DFT results

We ran r²SCANh on barium cuprate (BaCuO<sub>2</sub>) (No. 63) and found that its atomic volume is 16 A^3/atom. When Cd5OS4 (I-4m2) is calculated with r²SCAN, the largest electro-optic tensor element r<sub>ij</sub> is 1.35 pm/V, the maximum n³r is 18.3 pm/V and the max. EO figure of merit n³r/ε<sub>r</sub> (ε<sub>r</sub> parallel to the field) is 1.83 pm/V.